vlodavetsite (Ca2Al(SO4)2ClF2·4H2O), (100) surface plane, 2 H (out of O2H2) termination above O, 2 O (out of O2H2) and 2 H, from the bulk band edges by r²SCAN => surface ionisation energy 7.73 eV
Pt7Cu in Fm-3m by PBEsol+SOC => Δ_SC 0.029 meV, London penetration depth λ_L 38 nm, superconducting coherence length 2200 nm, renormalized Sommerfeld coefficient γ_0(1 + λ_ep) 32 mJ/(K² mol of formula units), N_↑(E_F) + N_↓(E_F) 1.23 per eV per atom, ω_p 6.2 eV
LiRbSiAs2 in C2/m by r2SCAN+rVV10 => m_h* along b 0.27 m_e, a-axis hole mass m_h,a 1.1 m_e
cubic YB6(110) on a tetragonal InGaAs2(001) [zincblende (100)] substrate, coincidence cell 4 by r2SCAN+rVV10 with HSE06 band edges (remark: this method failed a lab check: a barrier's change between two metals on one substrate) => Schottky barrier height for electrons 0.108 eV, Schottky barrier height for holes 0.451 eV
Al2FeVHf2 in Amm2 by r²SCAN => Hf 5d PDOS per atom integrated over occupied states 3.1, hafnium 5d band centre (filled states only, Fermi level at zero) -1.81 eV, V 3d PDOS per atom integrated over occupied states 3.9, vanadium 3d band centre (filled states only, Fermi level at zero) -1.59 eV, Fe 3d PDOS per atom integrated over occupied states 6.7, iron 3d band centre (filled states only, Fermi level at zero) -2.50 eV
BaAgTiTaO6 in F-43m, (211) surface by r²SCAN (remark: may be polar) => surface energy per unit area 1.97 J m⁻²
Y4O13NH9 in P21 by r²SCAN => C44 34.1 GPa, C55 37.8 GPa, C66 37.2 GPa, C15 0.7 GPa, C25 2.0 GPa, C35 3.1 GPa
Ba6P2Br3Cl in C2/m by r2SCAN+rVV10 => P-site V_zz -0.79 ×10²¹ V/m², P quadrupolar asymmetry parameter η_Q 0.91, Cl-site V_zz -1.12 ×10²¹ V/m², Cl quadrupolar asymmetry parameter η_Q 0.22, magnitude of e²qQ/h at the Cl site 2.21 MHz, frequency of the uppermost Cl NQR line 1.11 MHz
AgYLa4 in P4/mmm by r²SCAN => B_0 31 GPa
NbGaO4(001) slab in C2/m, 2 O termination above Ga by r²SCAN => surface relaxation Δz of the outer O atoms (relative to the slab center, outward positive) 0.02 Å
Ba2HfZrN4 in Pmma, (001) surface by RPBE (remark: on (001), C next to Ba, H to Ba and N) => RPBE activation energy for CH4 dissociation from the gas phase 0.66 eV, RPBE energy of the CH4 dissociation transition state relative to the gas-phase molecule and clean surface 0.66 eV
ordered W0.5Mo1.5Ta in Cmm2 by HSE06 => mean atomic volume 16.3 Å^3/atom
Ba2Au2AsP in Amm2 by r²SCAN => calculated electronic band gap 0.00 eV
AlCuPtMg in F-43m by r²SCAN => B_0 138 GPa
Pd3Na2O4 in Immm by G₀W₀@r2SCAN => min. E_g^dir (G0W0, r2SCAN start) 1.48 eV, difference between the direct and fundamental band gaps (G0W0 from r2SCAN) 0.00 eV
tetragonal Cu3YBa2O6(101) slab, CuO termination above Ba, from the bulk band edges by HSE06 => surface electron affinity χ 2.17 eV
MnSrSbF in P4/nmm, at 300 K by r²SCAN => third-order force as a percentage of the second-order force for classical thermal displacements 22, percentage share of four-phonon interactions in the scattering of heat-conducting phonons 7, coherence contribution to lattice thermal conductivity in percent 2
Na3PuO4(O2) in P21/c by r²SCAN => distance to the convex hull 62 meV atom⁻¹, atomization energy per atom 4.31 eV atom⁻¹, mass density 5.03 g/cm^3, SOC-corrected formation energy -2.014 eV atom⁻¹
Ti3Al0.25Ge0.75C2 in P63/mmc, random alloy by r²SCAN => alloy mixing energy E_mix -4.3 meV atom⁻¹, mixing enthalpy interaction parameter -0.139 eV per shared site, mass density 5.13 g/cm^3, excess volume over the linear Vegard interpolation between end members -0.2 %
Pm-3m Ti3AlC(100) on Pm-3m SrMg(100) by r2SCAN+rVV10 => work of separation 2.00 J m⁻², smallest cross-interface atomic separation 2.12 Å, interfacial contact potential 0.912 eV
W2TiO8 in C2/c by r²SCAN => formation energy per atom -2.48 eV atom⁻¹
Zr2Si in I4/mcm by r²SCAN => density of electronic states at ε_F 0.44 per eV per atom
AuRbF6 in R-3 by PBEsol => formation energy per atom -1.55 eV atom⁻¹
L10 FeNi in P4/mmm, (101) surface by r²SCAN (remark: on (101), next to Fe and Ni) => r2SCAN N2* dissociation barrier 1.89 eV, r²SCAN barrier height E_b for dissociative chemisorption of gaseous N2 1.58 eV, dissociative chemisorption energy of N2 with fragments on neighbouring sites at the r²SCAN level 0.67 eV, E_TS(N2 dissociation, r²SCAN) 1.576 eV